* Y$_{3}$Cd gate on amorphous Al$_{2}$O$_{3}$: r²SCAN (remark: a learned potential made the glass) vacuum work function of the electrode cleaved from the insulator 3.015 eV
* SnO [Pmn21], +2% biaxial strain in the (001) plane, other dimensions held: r2SCAN+rVV10 average nearest-neighbor distance ⟨d$_{NN}$⟩ 2.115 Å, shortest O–neighbor distance in the first coordination shell 2.115 Å, longest O–X distance (X = first-shell neighbor) 2.137 Å
* O$_{6}$SSr$_{3}$ [P2$_{1}$/c, no. 14]: r²SCAN formation energy from the elements -2.6 eV/atom
* NaBr·2H$_{2}$O [P2$_{1}$/c, no. 14], fluorine substitutional on oxygen, crystallographic site 4e at (0.22, 0.01, 0.72), synthesis conditions most favoring the defect: r2SCAN+rVV10 with HSE06 band edges formation energy with the Fermi level at midgap 2.70 eV
* In$_{2}$IrY [Cmcm, no. 63]: r²SCAN bare Drude plasma energy 4.28 eV, minimum Drude plasma frequency over polarization directions 3.81 eV, lowest plasmon excitation energy 12.71 eV, solar absorptance α$_{s}$ (opaque) 45 %, luminous transmittance of a 10 nm thick film 26 %, hyperbolic spectral bandwidth Δ(ħω) 0.00 eV
* CdHg$_{2}$MnS$_{4}$ [Cm, no. 8]: GGA-PBEsol (remark: not the ground state) mean density of states in a window of roughly ±0.2 eV centred on E$_{F}$ 0.041 states/eV per atom, spin polarisation in the vicinity of the Fermi level 81.61 %, highest spin magnetic moment among all atomic sites 4.135 μB
* N$_{2}$PTl [Fd$\bar{3}$m, no. 227]: GGA-PBEsol formation energy from the elements -0.2 eV/atom
* AlHf$_{2}$Ta [Cmcm, no. 63]: r²SCAN formation energy from the elements -0.2 eV/atom
* AlB$_{14}$Li [Imma, no. 74]: r²SCAN bulk modulus B$_{0}$ 200 GPa
* CNbO$_{4}$ [P4$_{2}$/mnm, no. 136]: r2SCAN+rVV10 theoretical density 3.52 g/cm3, decomposition energy (negative if stable) 72 meV/atom, atomisation energy per atom 6.47 eV/atom
* calcite-type indium borate [R$\bar{3}$c, no. 167]: r²SCAN Froehlich coupling parameter of the electron polaron 1.97, E$_{b}$ (electron polaron) 126 meV, electron polaron effective mass 0.65 m0, Fröhlich α (holes) 4.51, hole polaron binding energy 298 meV, mean LO phonon frequency ω$_{LO}$ 62 meV
* erbium chloride (ErCl$_{3}$) [C2/m, no. 12]: r2SCAN+rVV10 (remark: 4f levels left out) computed min. direct gap 5.27 eV
* BaCo6As4 [I4/mmm], (101) surface, 3.7 Å film: r²SCAN (remark: doubtful) E$_{surf}$ 1.0 J/m2
* Np$_{2}$O$_{2}$Te [I4/mmm, no. 139]: r²SCAN effective mass of electrons in the (001) plane 2.3 m0, effective electron mass in the c direction 2.8 m0
* sodium monouranate (Na$_{2}$UO$_{4}$) [Cmmm, no. 65]: r²SCAN B/G 1.59, longitudinal wave speed c$_{L}$ 4.00 km s⁻¹, transverse elastic wave velocity v$_{t}$ 2.34 km s⁻¹, average sound velocity 2.59 km s⁻¹, θ$_{D}$ 305 K, minimum lattice thermal conductivity 0.76 W/m-K
* Ga$_{2}$Ir$_{2}$NiSiTi$_{3}$ [Amm2, no. 38]: MACE-MPA-0 (machine-learned potential) formation energy from the elements -0.8 eV/atom
* Pt$_{2}$Se$_{3}$Zn [P$\bar{3}$m1, no. 164]: r²SCAN color coordinate L* 75, a* coordinate in CIELAB color space 0.00, b* -2, CIELAB chroma 2
* C$_{10}$H$_{6}$AgNO$_{2}$ [C2/c, no. 15]: r2SCAN+rVV10 formation energy relative to the convex hull 230 meV/atom, atomisation energy per atom 5.39 eV/atom, theoretical density 2.33 g/cm3
* AlN(10$\bar{1}$0) on top of NaBr(100): r2SCAN+rVV10 work of separation W$_{sep}$ 0.740 J/m2, shortest nearest-neighbour distance across the interface 2.35 Å, dipole-induced potential shift at the interface 1.12 eV
* Al0.625Ga0.375As0.9375P0.0625/In0.125Al0.875As0.375P0.625 on GaAs(110): HSE06 with spin–orbit coupling electron barrier from Al$_{0.625}$Ga$_{0.375}$As$_{0.9375}$P$_{0.0625}$ into In$_{0.125}$Al$_{0.875}$As$_{0.375}$P$_{0.625}$ -0.283 eV, hole barrier from Al$_{0.625}$Ga$_{0.375}$As$_{0.9375}$P$_{0.0625}$ into In$_{0.125}$Al$_{0.875}$As$_{0.375}$P$_{0.625}$ 0.326 eV, computed E$_{g}$(Al$_{0.625}$Ga$_{0.375}$As$_{0.9375}$P$_{0.0625}$) 1.969 eV, computed E$_{g}$(In$_{0.125}$Al$_{0.875}$As$_{0.375}$P$_{0.625}$) 2.012 eV
* LiCaRuGa3 [R3m], -1.5% biaxial strain in the (0001) plane: HSE lowest optical phonon frequency at Γ (imaginary shown as negative) 113.8 cm-1
* F$_{5}$KLiTm [P2$_{1}$/c, no. 14]: r²SCAN second-order elastic constant C$_{44}$ 29.2 GPa, second-order elastic constant C$_{55}$ 42.3 GPa, second-order elastic constant C$_{66}$ 26.8 GPa, second-order elastic constant C$_{15}$ 8.1 GPa, second-order elastic constant C$_{25}$ 4.0 GPa, second-order elastic constant C$_{35}$ 16.8 GPa
* 1T-SnSe2 [P-3m1]: r2SCAN+rVV10 shifted to the HSE06 gap computed optical absorption onset relative to E$_{g}$ 0.56 eV, optical absorption edge at 10 μm⁻¹ (direct transitions only) 2.14 eV, direct absorption coefficient at 589 nm 8.5 per μm, ideal solar conversion efficiency of a 0.5 micron thick PV cell without phonon-assisted absorption 16.2 %
* B$_{2}$H$_{2}$In$_{2}$Na$_{2}$O$_{18}$P$_{4}$ [P2$_{1}$/c, no. 14]: r2SCAN shifted to the HSE06 gap b-axis refractive index at 589 nm 1.60, index of refraction at 589 nm along a principal axis tilted 20° from a 1.61, refractive index at 589 nm at 51° to the c axis 1.62